{"formula": "monoclinic W2MoS6", "sg": "Cm", "case": "sheet, 1 monolayer", "xc": "PBE+D3(BJ)", "cleaving energy [J m⁻²]": 0.54}
{"formula": "monoclinic NiP2SnSe6", "sg": "C2", "case": "sheet, 1 monolayer", "xc": "rev-vdW-DF2", "cleaving energy [J m⁻²]": 0.29}